Calculations on Co2 Ta1 in #227 (in the PuCo$_{2}$ lattice) with r²SCAN (remark: doubtful) yield a lowest optical phonon frequency at Γ (imaginary shown as negative) of 92.08 1/cm.

With r²SCAN, we obtain for Ge2 Ir1 Pd1 Y1 in #119 (remark: metallic, and in good metals electrons carry most of the heat) a ratio of bulk to shear moduli (K/G) of 3.33, a longitudinal sound velocity of 4.43 km/s, a transverse speed of sound of 2.05 km/s, an average sound speed v$_{avg}$ of 2.31 km/s, a Debye temperature θ$_{D}$ of 263 K and a minimum lattice thermal conductivity κ$_{min}$ of 0.70 W/m·K.

With r²SCAN with HSE06 band edges, we obtain for $\mathrm{Al_{Zr}}$ in burpalite (Na$_{2}$CaZrSi$_{2}$O$_{7}$F$_{2}$) (growth conditions most conducive to defect formation) (remark: further charges may be stable) a ΔE$_{f}$(q = 0) with the Fermi energy at the VBM of 1.80 eV and a ΔE$_{f}$(q = -1) with the Fermi energy at the VBM of 3.73 eV.

Calculations on Mo$_{2}$C on H-terminated diamond(110) with r²SCAN with HSE06 band edges (remark: this method failed its lab check) yield an n-type Schottky barrier of 4.87 eV and a p-type Schottky barrier of 0.42 eV.

With WC, we obtain for Al1 Ga2 N4 Sc1 in #38 (uniaxial strain ε = +1.5% along [100]) a total energy per atom referenced to zero strain of 1.861 meV/atom and a σ (uniaxial, tension positive) of 3.302 GPa.

With r²SCAN, we obtain for MgFeRuP2 in I-4m2 a relative change in magnetic moment per unit volumetric strain, (dM/M)/(dV/V) of 7.45 and a bulk modulus −V(∂P/∂V) of 143 GPa.

Calculations on a cubic TaN(100)/cubic ZrO$_{2}$(111) stack with r²SCAN+rVV10 with HSE06 band edges (remark: this method failed a lab check: a barrier's change between two metals on one substrate) yield an n-type Schottky barrier of 0.24 eV and a p-type Schottky barrier of 4.76 eV.

With r²SCAN, we obtain for Tl3HgNi4O14 in R-3m a K$_{0}$ of 203 GPa.

Calculations on Hf6 Sb2 Ti1 in #189 with r²SCAN yield a number of electrons outside the atoms per formula unit of 0.03.

With HSE, we obtain for a neutral Bi-on-Cu antisite in Cs5CuBi2 in R-3m (32-atom cell) (remark: doubtful) a theoretical largest spacing between adjacent energy levels near the Fermi level of 0.374 eV and a theoretical electronic gap between occupied and empty levels of 0.374 eV.

Calculations on Al1 Cd2 in #65 (in the Zn$_{2}$Al lattice) with HSE yield a lowest optical phonon frequency at Γ (imaginary shown as negative) of 98.98 1/cm.

Calculations on Mn1 Ti1 W2 in #129 with vdW-DF2 yield a near-Fermi-level density of states (DOS, window half-width ≈ 0.4 eV) of 0.615 states/eV per atom.

Calculations on Ni(111) on PtCoO2(11−20) (delafossite structure) with r²SCAN+rVV10 yield an interfacial spacing d of 1.87 Å.

With GGA-PBEsol, we obtain for Ag1 W1 Zn2 in #123 an E$_{form}$ of 0.11 eV per atom.

Calculations on bismuth metaphosphate in #20 with r²SCAN shifted to the HSE06 gap yield a long-wavelength refractive index of 1.71, an electronic part of the relative permittivity (ε$_{el}$) of 2.93, a refractive index n (λ = 589 nm) of 1.73, a Δn (long-wavelength limit) of 0.012, a 589 nm birefringence of 0.012 and an Abbe number of 51.

With TM, we obtain for a neutral Ti-on-W antisite in HfWTi3C5 in R3m (40-atom cell) a near-Fermi-level density of states (DOS, window half-width ≈ 0.4 eV) of 0.232 states/eV per atom.

With rev-vdW-DF2, we obtain for MAX-phase Zr$_{2}$GaC a theoretical band gap E$_{g}$ of 0.00 eV.

Calculations on PtS in P42/mmc (+1% uniaxial strain along [100]) with LDA yield a total energy per atom referenced to zero strain of 0.865 meV/atom and a σ (uniaxial, tension positive) of 1.560 GPa.

With GGA-PBEsol, we obtain for Hg3 S5 Se2 Zn4 in #160 an E$_{form}$ of -0.48 eV per atom.

Calculations on CuZnP4O12 in C2/c with r²SCAN and HSE06 yield a highest infrared-active longitudinal optical mode frequency of 1369 1/cm.

With PET-OMat-S (machine-learned potential), we obtain for Fe1 Ga4 Ir2 in #12 an atomic volume of 15.2 Å³ per atom.

Calculations on At1 O5 V1 in #9 with r²SCAN+rVV10 yield a conduction-band effective mass of 0.77 m0.

Calculations on ScPd6Zn3 in P21/m with r²SCAN yield a Sc 3d PDOS at E$_{F}$ (states/eV/Sc atom) of 0.38, a Pd 4d PDOS at E$_{F}$ (states/eV/Pd atom) of 0.13 and a Zn 3d PDOS at E$_{F}$ (states/eV/Zn atom) of 0.007.

Calculations on Ga2 Si4 Sr3 in #12 with r²SCAN yield a nearest-neighbour Ga–Si distance of 2.46 Å, a minimum Si–Si interatomic distance of 2.48 Å and a nearest-neighbour Sr–Si distance of 3.08 Å.

With r²SCAN, we obtain for Ba3 Ir1 Mg1 O6 in #167 a √⟨u²⟩ per Cartesian component for Ba at 298 K of 0.080 Å, a √⟨u²⟩ per Cartesian component for Mg at 298 K of 0.083 Å, a √⟨u²⟩ per Cartesian component for Ir at 298 K of 0.060 Å and a √⟨u²⟩ per Cartesian component for O at 298 K of 0.088 Å.

Calculations on O6 Rb1 Ta1 Te1 in #74 with r²SCAN shifted to the HSE06 gap yield a refractive index along the a axis at 589 nm of 1.88, a RI at 589 nm (along b) of 1.98 and a refractive index for 589 nm light polarised parallel to the c-axis of 1.92.

Calculations on Nb12 Sn1 Zn3 in #47 with r²SCAN yield a mean Bader charge on niobium atoms of 0.27 e, a mean Bader charge on zinc atoms of -0.74 e and a mean Bader charge on tin atoms of -1.02 e.

Calculations on Al1 Ga2 Mo1 in #139 with PBEsol+DMFT yield a maximum long-time d-shell magnetic moment in the paramagnetic phase of 0.395 μB, a largest instantaneous d-shell magnetic moment of 1.755 μB and a quasiparticle mass enhancement of 1.270.

With r²SCAN, we obtain for thorium nitride chloride in #129 a wavenumber ν̃ of the most intense IR line of 369 1/cm, an intensity of the strongest infrared line of 2727 km/mol, a summed IR intensity ΣI_IR of 3547 km/mol and a highest infrared-active longitudinal optical mode frequency of 633 1/cm.

Calculations on gadolinium nickel borocarbide in #139 with GGA-PBEsol yield a ρ$_{a}$(300 K) of 21 μΩ·cm and a ρ$_{c}$(300 K) of 32 μΩ·cm.

Calculations on Al2 Eu1 Pd3 in #191 with r²SCAN yield a theoretical band gap E$_{g}$ of 0.00 eV.

With r²SCAN, we obtain for Ce1 N5 Si3 in #19 a modulus of rigidity (G) of 103 GPa, a Young modulus of 257 GPa, a Poisson's coefficient ν of 0.25, a mass density of 4.63 g/cm³, a bulk modulus −V(∂P/∂V) of 169 GPa and a universal anisotropy index (5G_V/G$_{R}$ + K$_{V}$/K$_{R}$ − 6) of 0.25.